First-principles data

At the r2SCAN+rVV10 level, amorphous Bi67W33 oxide (remark: a learned potential made the glass; the cells have voids; this method failed its lab check; its conductivities tend to be low) shows a thermal conductivity at 100 K from Allen-Feldman theory of 0.249 W m-1 K-1, a thermal conductivity at 150 K from Allen-Feldman theory of 0.314 W m-1 K-1, a thermal conductivity at 200 K from Allen-Feldman theory of 0.361 W m-1 K-1, a thermal conductivity at 250 K from Allen-Feldman theory of 0.395 W m-1 K-1, a thermal conductivity at 400 K from Allen-Feldman theory of 0.452 W m-1 K-1 and a thermal conductivity at 500 K from Allen-Feldman theory of 0.471 W m-1 K-1.

At the r2SCAN+rVV10 level, amorphous Al38Hf36La26 oxide (remark: a learned potential made the glass; this method failed its lab check; its conductivities tend to be low) shows a thermal conductivity at 600 K from Allen-Feldman theory of 0.899 W m-1 K-1.